{"compound": "Zn2SnGeN4", "space_group": "I-4", "method": "r2SCAN meta-GGA", "strongest Raman line [cm-1]": 587, "strongest Raman line percent of area": 87, "strongest Raman line efficiency [×10⁻⁹ per cm per sr]": 2200, "total Raman efficiency [×10⁻⁹ per cm per sr]": 2500, "mean electronic permittivity": 6.43}
{"compound": "Ba3AgSbO6", "space_group": "R-3c, No. 167", "method": "r2SCAN meta-GGA", "strongest Raman line [cm-1]": 605, "strongest Raman line percent of area": 42, "strongest Raman line efficiency [×10⁻⁹ per cm per sr]": 110, "total Raman efficiency [×10⁻⁹ per cm per sr]": 260, "mean electronic permittivity": 4.03}